{"compound": "Na4NiSeO6", "space_group": "C2, no. 5", "method": "hybrid DFT (HSE06)", "maximum absolute site-projected moment within Ni spheres [μ_B]": 1.71}
{"compound": "AgAlF5", "space_group": "Immm, no. 71", "method": "hybrid DFT (HSE06)", "maximum absolute site-projected moment within Ag spheres [μ_B]": 0.67}
{"compound": "CaCoTeO5", "space_group": "C2/c, no. 15", "method": "hybrid DFT (HSE06)", "maximum absolute site-projected moment within Co spheres [μ_B]": 2.49}
{"compound": "Na4Ag3Br8", "space_group": "C2/m", "method": "hybrid DFT (HSE06)", "maximum absolute site-projected moment within Ag spheres [μ_B]": 0.11}
{"compound": "juangodoyite Na2Cu(CO3)2", "space_group": "P21/c, no. 14", "method": "hybrid DFT (HSE06)", "maximum absolute site-projected moment within Cu spheres [μ_B]": 0.74}
{"compound": "RbInVBr6", "space_group": "P-31c, no. 163", "method": "hybrid DFT (HSE06)", "maximum absolute site-projected moment within V spheres [μ_B]": 2.57}
{"compound": "PbCu2F6", "space_group": "C2/m", "method": "hybrid DFT (HSE06)", "maximum absolute site-projected moment within Cu spheres [μ_B]": 0.82}
{"compound": "Na2CrMoO4", "space_group": "P2/m, no. 10", "method": "hybrid DFT (HSE06)", "maximum absolute site-projected moment within Cr spheres [μ_B]": 2.50, "maximum absolute site-projected moment within Mo spheres [μ_B]": 1.64}
{"compound": "Bi2FePdO6", "space_group": "P21/c", "method": "hybrid DFT (HSE06)", "maximum absolute site-projected moment within Fe spheres [μ_B]": 3.94, "maximum absolute site-projected moment within Pd spheres [μ_B]": 0.55}
{"compound": "Cs2UMo3O12", "space_group": "P2/c, no. 13", "method": "hybrid DFT (HSE06)", "maximum absolute site-projected moment within Mo spheres [μ_B]": 0.46}
{"compound": "LiVMoF6", "space_group": "P-31c, no. 163", "method": "hybrid DFT (HSE06)", "maximum absolute site-projected moment within V spheres [μ_B]": 2.28, "maximum absolute site-projected moment within Mo spheres [μ_B]": 1.80}
{"compound": "Li2Mn2Cl7", "space_group": "C2/m, no. 12", "method": "hybrid DFT (HSE06)", "maximum absolute site-projected moment within Mn spheres [μ_B]": 4.09}
{"compound": "PbTc2O6", "space_group": "R-3m", "method": "hybrid DFT (HSE06)", "maximum absolute site-projected moment within Tc spheres [μ_B]": 0.93}
{"compound": "Na6TiBr8", "space_group": "R-3m", "method": "hybrid DFT (HSE06)", "maximum absolute site-projected moment within Ti spheres [μ_B]": 1.65}
{"compound": "RbPbMnCl5", "space_group": "C2/c", "method": "hybrid DFT (HSE06)", "maximum absolute site-projected moment within Mn spheres [μ_B]": 4.35}
{"compound": "CeNiSiH2", "space_group": "P63/mmc, no. 194", "method": "hybrid DFT (HSE06)", "maximum absolute site-projected moment within Ce spheres [μ_B]": 0.88}